crystal; symmetry; case; method; remark; result
La3CuAu3; Imm2, orthorhombic; -; r²SCAN; -; bulk elastic modulus 69 GPa
CaCu5-type LaCu5; P6/mmm, hexagonal; -; r²SCAN; -; "400–700 nm absorption cross section per volume of a sphere in water in the small-particle limit 24 μm²/μm³; 700–1350 nm absorption cross section per volume of a sphere in water in the small-particle limit 4.0 μm²/μm³"
FePO4; Cmcm; -; r²SCAN+U; -; gravimetric heat capacity at constant volume (298 K) 0.645 J/g·K
M′-type SmTaO4; -; at 600 K; r²SCAN; -; "phonon frequency at 50% of cumulative κ_lat (grain size 100 nm) 82 1/cm; phonon frequency at 90% of cumulative κ_lat (grain size 100 nm) 421 1/cm"
K2LiTl3I6; C2/m; -; r²SCAN+rVV10; -; "main component V_zz of the EFG tensor at K 0.37 ×10²¹ V/m²; EFG asymmetry (K) 0.57; unsigned quadrupole coupling constant (QCC) of K 0.536 MHz; highest-frequency K NQR line 0.282 MHz; main component V_zz of the EFG tensor at Li 0.041 ×10²¹ V/m²; EFG asymmetry (Li) 0.14"
P2Te2O9; Cc, monoclinic; -; r²SCAN; without LO-TO splitting; highest-frequency Γ mode without LO–TO splitting 1114 1/cm
Cd2(BF4)As; I-42d, tetragonal; -; r²SCAN, static, by perturbation theory; -; "static Kurtz–Perry effective NLO coefficient d_KP 5.68 pm/V; static SHG d_max (parallel polarizations) 7.76 pm/V"
BeGeAsP; Cc; -; G0W0 from r²SCAN (with r²SCAN's spin-orbit coupling added); -; "computed E_g^dir (G0W0+SOC) 1.88 eV; computed G₀W₀+SOC gap difference E_g(direct) − E_g(fundamental) 0.34 eV"